First-principles data

Crystal  Symmetry  Theory  Unit-cell volume (14 atoms) [Å³]
BeAgVO4  I-4  PET-OMat-S (machine-learned potential)  189.3